P21/m TaS3(10-2) on Pm-3m ScF3(110) was studied in r2SCAN+rVV10 with HSE06 band edges (remark: this method failed a lab check: a barrier's change between two metals on one substrate), where its n-type Schottky barrier height equals 1.52 eV and its p-type Schottky barrier height equals 7.28 eV.
Fm-3m LaSe(100) on I4/mmm BaO2(001) was studied in r2SCAN+rVV10 with HSE06 band edges (remark: this method failed a lab check: a barrier's change between two metals on one substrate), where its n-type Schottky barrier height equals 0.249 eV and its p-type Schottky barrier height equals 3.61 eV.
Y2O3/GaSb was studied in r2SCAN with hybrid band edges (remark: a learned potential made the glass; this method failed its lab check), where its ΔE_c (insulator relative to the semiconductor) equals 1.888 eV and its ΔE_v (semiconductor relative to the insulator) equals 3.059 eV.
a Ru2Si/Si(111) stack was studied in r2SCAN with HSE06 band edges, where its n-type Schottky barrier height equals 0.660 eV and its p-type Schottky barrier height equals 0.459 eV.